First-principles data

Zr2Fe2GeSb [I-42d, #122], ferromagnetic / DFT-LDA / density of states within about 0.4 eV of the Fermi level: 1.417 states/eV per atom / spin polarisation near the Fermi level: -51.87 % / largest spin moment on one atom: 1.203 μB
La2AsSe [I41/amd, #141], neutral point defect V_Se, supercell of 32 atoms / HSE06 hybrid DFT / density of states within about 0.4 eV of the Fermi level: 0.354 states/eV per atom
Ni6AuAg3InSn [P3m1] / rev-vdW-DF2 / density of states within about 0.4 eV of the Fermi level: 1.027 states/eV per atom
TiVMo2Se4Te4 [P3m1, #156], superlattice with a 1 + 1 repeat / rSCAN / density of states within about 0.4 eV of the Fermi level: 0.340 states/eV per atom / spin polarisation near the Fermi level: 15.65 % / largest spin moment on one atom: 1.304 μB
Ta5Mo [Cmmm, #65] / N12 / density of states within about 0.4 eV of the Fermi level: 1.151 states/eV per atom
Ca2Ni3GaSi4 [C222, #21], point defect Ag_Ni (4-fold site), 1 out of 9 / HSE06 hybrid DFT / density of states within about 0.4 eV of the Fermi level: 0.273 states/eV per atom
Ag2ZnAsS4 [I-4, #82] / r2SCAN+D3(BJ)-ATM / density of states within about 0.4 eV of the Fermi level: 0.302 states/eV per atom
CaCuPtGe2 [I-4m2, #119], point defect Na_Ca, 1 out of 5 / r2SCAN+D3(BJ)-ATM / density of states within about 0.4 eV of the Fermi level: 0.411 states/eV per atom
HfMn4Zn [F-43m, #216] / r2SCAN meta-GGA / density of states within about 0.4 eV of the Fermi level: 1.135 states/eV per atom / highest zone-centre vibration of the computed cell: 335.2 cm⁻¹
ThPtIn [P-62m, #189] / DFT (PBEsol) / density of states within about 0.4 eV of the Fermi level: 0.503 states/eV per atom
V6Mo3MnCr2 [Cmmm, #65], +1.2% uniaxial deformation along [010] / r2SCAN+rVV10 / density of states within about 0.4 eV of the Fermi level: 0.752 states/eV per atom / energy relative to the unstrained cell: 0.740 meV/atom / uniaxial stress, positive in tension: 1.657 GPa
HfTiAl2 [Cmmm, #65] / HSE06 hybrid DFT / density of states within about 0.4 eV of the Fermi level: 0.568 states/eV per atom
WAl12 [Im-3], Ir substituting for W, 1 in 4 / r2SCAN meta-GGA (remark: doubtful) / density of states within about 0.4 eV of the Fermi level: 0.272 states/eV per atom
Y8As4PSe3 [R-3m, #166], neutral point defect O_i, supercell of 32 atoms / r2SCAN+rVV10 / density of states within about 0.4 eV of the Fermi level: 0.220 states/eV per atom
Zr4P2Se3S [Pm, #6] / rVV10 / density of states within about 0.4 eV of the Fermi level: 0.340 states/eV per atom / shear modulus (Hill average): 29.91 GPa / Young's modulus (Hill average): 75.10 GPa / highest zone-centre vibration of the computed cell: 358.7 cm⁻¹ / energy of mixing from Zr2PS2 and Zr2PSe2 in the R-3m structure: 0.948 meV/atom / Poisson's ratio (Hill average): 0.255
GdCoPbSi2 [C2] / r2SCAN meta-GGA / density of states within about 0.4 eV of the Fermi level: 0.372 states/eV per atom / spin polarisation near the Fermi level: -0.12 % / largest spin moment on one atom: 6.791 μB